First-principles data

Crystal	Symmetry	Theory	Unit cell volume (hexagonal axes) [Å³]	Number of atoms in the cell
Al₃Ga₄Sb₇	No. 160	r2SCAN	1223	42